Mg3CdCu2 [P4/mmm]; HSE (remark: doubtful: it relaxed to a cell whose proportions differ from the given one's by over 8%); unit-cell volume 105.5 Å³; number of formula units Z 1; volume per atom 17.59 Å³
In3Ag5 [C2/m, No. 12]; HSE (remark: doubtful: the cells may differ in a second way, such as a distortion that only some of them made, so their differences needn't come from the stated change); unit cell volume (16 atoms) 317.0 Å³
Ag2B [P63/mmc, No. 194]; LDA; unit-cell volume 79.74 Å³; number of atoms in the cell 6
InMnRh2 [P4/mmm, No. 123]; r²SCAN; unit cell volume 61.27 Å³; number of formula units Z 1
HgMgLi2Sb2 [P-4m2, No. 115]; LDA; volume of the conventional unit cell 139.7 Å³; number of atoms in the cell 6
InGaPAs [Pmm2]; GGA-PBEsol; cell volume 287.6 Å³; number of formula units Z 3
Al2ZnNiBa [I4mm, No. 107]; PET-OMat-S (machine-learned potential); unit-cell volume 211.8 Å³; number of formula units Z 2
Al2InScN4 [P3m1, No. 156]; r²SCAN; unit-cell volume 101.2 Å³; number of formula units Z 1